formula, space group, system, method, isomer shift against Ru metal (Ru) [mm/s], quadrupole coupling (Ru) [mm/s], field gradient Vzz (Ru) [×10²¹ V/m²], field gradient's asymmetry (Ru)
Y2RuPt, "P4/mmm, tetragonal", Ru-99 Mossbauer data, DFT (r2SCAN), -0.23, -0.34, -4.36, 0.00
Y2Ru3Pt, "R-3m, rhombohedral", Ru-99 Mossbauer data, DFT (r2SCAN), 0.09, 0.33, 4.29, 0.48